La₂TiMoN₄ (lanthanum titanium molybdenum nitride) in P6̄m2; LAK; unit cell volume (Z = 1): 107.2 Å³
Fe₂LaPN in Cmcm; MACE-MPA-0 (machine-learned potential); unit cell volume (20 atoms): 266.3 Å³
Co₃CdN (cobalt cadmium nitride) in Pm3̄m; DFT-PBE; unit cell volume: 56.75 Å³; number of atoms in the cell: 5; volume per atom: 11.35 Å³
CaF2-type nickel disilicide; DFT-PBEsol; unit cell volume (Z = 4): 156.6 Å³; volume per atom: 13.05 Å³
Cu2IrAg in P4/mmm; DFT-r2SCAN; unit cell volume: 53.88 Å³; number of formula units Z: 1
BaLaCoO4 in C2/m; r2SCAN+U; unit cell volume (Z = 4): 389.8 Å³; volume per atom: 13.92 Å³
C11b niobium disilicide in I4/mmm; DFT-PBE; unit cell volume: 88.91 Å³; number of atoms in the cell: 6
Pt-Ga compound PtGa in Pm3̄m; DFT-PBEsol; unit cell volume (Z = 1): 29.34 Å³
LaCuSi₃ (lanthanum copper silicide) in I4mm; DFT-HSE06; unit cell volume: 177.9 Å³; number of atoms in the cell: 10
BaSrZnAs₂ (barium strontium zinc arsenide) in P3m1; PET-OMat-S (machine-learned potential); unit cell volume: 150.8 Å³; number of atoms in the cell: 5
Pb₂HfRuO₆ (lead hafnium ruthenium oxide) in I4/m; DFT-r2SCAN; unit cell volume: 261.7 Å³; number of atoms in the cell: 20; volume per atom: 13.09 Å³
Ta₃NbN₄ (tantalum niobium nitride) in Imm2; PET-OMat-S (machine-learned potential); unit cell volume: 175.9 Å³; number of atoms in the cell: 16
LiAuO₂ (lithium gold oxide) in C2/m; DFT-r2SCAN; unit cell volume: 90.08 Å³; number of formula units Z: 2
Ba2GaTaO6 in P4/mmm; PBE+rVV10L; unit cell volume (Z = 1): 136.1 Å³
Ag₂AlGaO₄ (silver aluminum gallium oxide) in R3̄m; DFT-r2SCAN; unit cell volume (hexagonal axes, 24 atoms): 275.6 Å³
InGa₂AlO₆ (indium gallium aluminum oxide) in Cm; DFT-PBEsol; unit cell volume: 221.5 Å³; number of formula units Z: 2; volume per atom: 11.07 Å³
ferroelectric lithium niobate in R3c; PW91; unit cell volume (hexagonal axes, 30 atoms): 328.2 Å³; volume per atom: 10.94 Å³
scandium niobate in Cmmm; SevenNet-0 (machine-learned potential); unit cell volume (Z = 2): 148.1 Å³
In₄Ag₄S₆TeSe in P1; DFT-PBEsol; unit cell volume: 403.8 Å³; number of formula units Z: 1; volume per atom: 25.24 Å³
monoclinic zirconia; DFT (LDA); unit cell volume: 136.6 Å³; number of atoms in the cell: 12
Pb₃SnS₄ (lead tin sulfide) in Pmm2; rev-vdW-DF2; unit cell volume (8 atoms): 208.9 Å³; volume per atom: 26.12 Å³
C₄H₅BrIN₃ in P1̄; HSE06+D3; unit cell volume: 399.9 Å³; number of atoms in the cell: 28; volume per atom: 14.28 Å³
ZnSc₂SnN₄ (zinc scandium tin nitride) in Pm; PET-OMat-S (machine-learned potential); unit cell volume: 114.5 Å³; number of atoms in the cell: 8; volume per atom: 14.31 Å³
TiCu5 in F-43m; DFT-r2SCAN; unit cell volume (24 atoms): 299.8 Å³